DFT results

* Ba6PtCu (P-31c): DFT (r2SCAN) energy of formation -0.27 eV/atom